At the r2SCAN level, NaY(SO4)2 (P21/m) shows an electrons per atom (filled shells, Y 4d) of 1.1, a band centre from the valence band top (filled shells, Y 4d) of -4.06 eV, an electrons per atom (filled shells, S 3p) of 1.2, a band centre from the valence band top (filled shells, S 3p) of -6.26 eV, an electrons per atom (filled shells, O 2p) of 4.9 and a band centre from the valence band top (filled shells, O 2p) of -2.94 eV.
At the HSE06 level, IF3 (Pnma) shows a calculated band gap of 3.59 eV.
At the r2SCAN level, Hf5IrZn4 (P4/mmm) shows a resistivity times mean free path along worst axis of 55.8 ×10⁻¹⁶ Ω m².
According to r2SCAN+rVV10, Ca4As2Te (Fd-3m) (at 600 K) has a cubic forces at classical thermal displacements percent of harmonic of 29, a four phonon percent of heat carrying phonons scattering of 10 and a tunnelling percent of conductivity of 15.
At the r2SCAN+U+rVV10 level, Rb2CoI4 (P21/m) shows a shear modulus of 4.6 GPa, a Young's modulus of 12.2 GPa, a Poisson ratio of 0.32, a density of 4.16 g/cm³, a hydrostatic bulk modulus of 11.3 GPa and a universal anisotropy index of 3.8. Experimentally, it has a density of 4.02 g/cm³ (Sr2GeS4 type, single crystal, measured density).
At the r2SCAN level, the (001) facet of Ba2In2O5 (C2/c) (outermost layer a half layer of BaO2, subsurface In, from the bulk band edges) shows a surface ionization energy of 5.22 eV.
According to r2SCAN, CaMgO2 (Pnma) has a quadrupole coupling size (Mg) of 4.93 MHz and a highest NQR line (Mg) of 1.36 MHz.
According to r2SCAN, an Ag interstitial defect (Ag_{i}) in a-Nb28.57O71.43 (mean over sites, Fermi level at the valence band's top, against fcc Ag) (remark: the same calculation in HSE06 failed its lab check; a learned potential made the glass; only 2 of 6 sites gave a value) has a formation energy (charge -1) of 4.51 eV.
According to r2SCAN, YNi2Al10 (Cmcm) has a permittivity at 633 nm (ε1) of -11 and a permittivity at 633 nm (ε2) of 29.
According to r2SCAN+rVV10, I-42d CuBSe2(110) on Pa-3 RuSe2(100) has a work of separation of 0.389 J/m², a shortest distance across of 2.08 Å and an interface dipole of 0.00816 eV.
According to r2SCAN with HSE06 band edges, antisite In on the Sb sublattice (In_{Sb}) in InSbO4 (P21/c) (remark: further charges may be stable) has a transition level above valence band (-1/-2) of 1.65 eV and a transition level below conduction band (-1/-2) of 1.09 eV.
At the r2SCAN level, Ce7Ni3 (P63mc) shows a resistivity times mean free path along worst axis of 38.3 ×10⁻¹⁶ Ω m².
At the r2SCAN level, Sc3PtAl3Ge2 (P-62m) shows a highest phonon energy of 47 meV.
According to r2SCAN, AuSc4SeS2 (P2/m) has a states at the Fermi level per eV per atom of its element (Au 5d) of 0.062, a states at the Fermi level per eV per atom of its element (Sc 3d) of 0.93, a states at the Fermi level per eV per atom of its element (Se 4p) of 0.079 and a states at the Fermi level per eV per atom of its element (S 3p) of 0.069.
At the r2SCAN level, Rh3PdPt12 (P4/mmm) shows a states at the Fermi level per eV per atom of its element (Rh 4d) of 1.65, a states at the Fermi level per eV per atom of its element (Pd 4d) of 0.91 and a states at the Fermi level per eV per atom of its element (Pt 5d) of 1.13.
According to PBEsol, Li2Al2SeS3 (C2) has a lowest optical phonon at the zone centre (negative if imaginary) of 100.1 cm⁻¹.